DFT results

Formula & Symmetry & Case & Theory & Result & lab value \\
\hline
Ta4SiC2 & No. 63 & - & Eliashberg theory (on r²SCAN's linear response, with PBEsol's spin-orbit correction) & Sommerfeld coefficient γ in r2SCAN, with any correction for spin-orbit coupling 7.00 mJ/(mol K²); superconducting temperature by anisotropic Eliashberg theory in r2SCAN, with any correction for spin-orbit coupling 0.7 K; electron-phonon coupling λ 0.45; superconducting temperature by isotropic Eliashberg theory 0.7 K; London penetration depth without defects in r2SCAN, with any correction for spin-orbit coupling 87 nm; coherence length without defects 518 nm & - \\
super-Cmcm indium monoantimonide & - & - & Eliashberg theory (on r²SCAN's linear response, with PBEsol's spin-orbit correction) & Sommerfeld coefficient γ in r2SCAN, with any correction for spin-orbit coupling 3.54 mJ/(mol K²); superconducting temperature by anisotropic Eliashberg theory in r2SCAN, with any correction for spin-orbit coupling 4.0 K; electron-phonon coupling λ 0.93; superconducting temperature by isotropic Eliashberg theory 3.9 K; spread of the superconducting gap over the Fermi surface in r2SCAN, with any correction for spin-orbit coupling 23 %; London penetration depth without defects in r2SCAN, with any correction for spin-orbit coupling 44 nm & InSb (like A5): superconducting temperature 4.8 K (metastable, quenched from 170 kbar into liquid nitrogen) \\
platinum boride Pt3B2 & No. 167 & - & Eliashberg theory (on r²SCAN's linear response, with PBEsol's spin-orbit correction) & Sommerfeld coefficient γ in r2SCAN, with any correction for spin-orbit coupling 1.92 mJ/(mol K²); superconducting temperature by anisotropic Eliashberg theory in r2SCAN, with any correction for spin-orbit coupling 0.0 K; electron-phonon coupling λ 0.23; superconducting temperature by isotropic Eliashberg theory 0.0 K; product of λ and the phonons' mean square energy in r2SCAN, with any correction for spin-orbit coupling 193 meV²; logarithmic mean energy of the phonons that couple in r2SCAN, with any correction for spin-orbit coupling 15.2 meV & - \\
barium nickel germanide BaNiGe & No. 62 & - & r²SCAN with the coupling to phonons & Sommerfeld coefficient γ in r2SCAN, with any correction for spin-orbit coupling 8.11 mJ/(mol K²) & - \\
Sr3In2Ge & Cmcm & - & r²SCAN with the coupling to phonons & Sommerfeld coefficient γ in r2SCAN, with any correction for spin-orbit coupling 7.47 mJ/(mol K²) & - \\
Ta4W3 & I4/mmm & - & Eliashberg theory (on r²SCAN's linear response, with PBEsol's spin-orbit correction) & Sommerfeld coefficient γ in r2SCAN, with any correction for spin-orbit coupling 20.56 mJ/(mol K²); superconducting temperature by anisotropic Eliashberg theory in r2SCAN, with any correction for spin-orbit coupling 1.1 K; electron-phonon coupling λ in r2SCAN, with any correction for spin-orbit coupling 0.49; superconducting temperature by isotropic Eliashberg theory in r2SCAN, with any correction for spin-orbit coupling 0.9 K; London penetration depth without defects in r2SCAN, with any correction for spin-orbit coupling 36 nm; coherence length without defects in r2SCAN, with any correction for spin-orbit coupling 586 nm & - \\
SrNi4Cu8 & I4/mmm & - & r²SCAN with the coupling to phonons & Sommerfeld coefficient γ in r2SCAN, with any correction for spin-orbit coupling 18.71 mJ/(mol K²) & - \\
V6CoAl intermetallic & No. 200 & spin-orbit: if heavy & r²SCAN with the coupling to phonons & Sommerfeld coefficient γ in r2SCAN, with any correction for spin-orbit coupling 41.49 mJ/(mol K²) & - \\
yttrium tantalum nitride Y4TaN5 & No. 79 & - & Eliashberg theory (on r²SCAN's linear response, with PBEsol's spin-orbit correction) & Sommerfeld coefficient γ in r2SCAN, with any correction for spin-orbit coupling 7.92 mJ/(mol K²); superconducting temperature by anisotropic Eliashberg theory in r2SCAN, with any correction for spin-orbit coupling 2.6 K; electron-phonon coupling λ 0.522; superconducting temperature by isotropic Eliashberg theory in r2SCAN, with any correction for spin-orbit coupling 2.6 K; spread of the superconducting gap over the Fermi surface in r2SCAN, with any correction for spin-orbit coupling 35 %; London penetration depth without defects in r2SCAN, with any correction for spin-orbit coupling 52 nm & - \\
PbLaO & P4/nmm & - & Eliashberg theory (on r²SCAN's linear response, with PBEsol's spin-orbit correction) & Sommerfeld coefficient γ in r2SCAN, with any correction for spin-orbit coupling 2.53 mJ/(mol K²); superconducting temperature by anisotropic Eliashberg theory in r2SCAN, with any correction for spin-orbit coupling 1.6 K; electron-phonon coupling λ 0.63; superconducting temperature by isotropic Eliashberg theory 1.0 K; London penetration depth without defects in r2SCAN, with any correction for spin-orbit coupling 62 nm; coherence length without defects in r2SCAN, with any correction for spin-orbit coupling 696 nm & - \\
lithium carbide LiC5 & No. 12 & spin-orbit: if heavy & r²SCAN with the coupling to phonons & Sommerfeld coefficient γ in r2SCAN, with any correction for spin-orbit coupling 3.09 mJ/(mol K²) & - \\
tantalum boride Ta5B6 & No. 65 & - & Eliashberg theory (on r²SCAN's linear response, with PBEsol's spin-orbit correction) & Sommerfeld coefficient γ in r2SCAN, with any correction for spin-orbit coupling 8.20 mJ/(mol K²); superconducting temperature by anisotropic Eliashberg theory in r2SCAN, with any correction for spin-orbit coupling 0.2 K; electron-phonon coupling λ 0.35; superconducting temperature by isotropic Eliashberg theory 0.0 K; product of λ and the phonons' mean square energy in r2SCAN, with any correction for spin-orbit coupling 681 meV²; logarithmic mean energy of the phonons that couple in r2SCAN, with any correction for spin-orbit coupling 29.9 meV & - \\
NiSb2 & Pnnm & - & Eliashberg theory (on r²SCAN's linear response, with PBEsol's spin-orbit correction) & Sommerfeld coefficient γ in r2SCAN, with any correction for spin-orbit coupling 4.12 mJ/(mol K²); superconducting temperature by anisotropic Eliashberg theory in r2SCAN, with any correction for spin-orbit coupling 0.0 K; electron-phonon coupling λ 0.28; superconducting temperature by isotropic Eliashberg theory 0.0 K; product of λ and the phonons' mean square energy in r2SCAN, with any correction for spin-orbit coupling 77 meV²; logarithmic mean energy of the phonons that couple in r2SCAN, with any correction for spin-orbit coupling 13.4 meV & - \\
scandium silicide Sc2Si3 & No. 43 & - & r²SCAN with the coupling to phonons & Sommerfeld coefficient γ in r2SCAN, with any correction for spin-orbit coupling 5.14 mJ/(mol K²) & - \\